Computed values

Fm-3m Al(111) on F-43m GaSb(110) | r²SCAN+rVV10 with HSE06 band edges (remark: this method failed a lab check: a barrier's change between two metals on one substrate) | φBn: 0.45 eV | φBp: 0.16 eV [expt.: Al on GaSb: Schottky barrier for electrons 0.6 eV (300 K, n-type, highest reported value)]
monoclinic In₂Ga₄Te₅Se (Cm), sheet, 2 layers | rVV10 | direction-averaged hole mass mh (harmonic mean): 1.098 m_e
2H-tungsten disulphide, point defect N_S | DFT-HSE06 | total magnetization for charge state q = 0: 1 Bohr magnetons | total magnetization for charge state q = -1: 0 Bohr magnetons
TaNbAsBi (Pmm2) | DFT-HSE06 | ΔHf: -0.17 eV atom⁻¹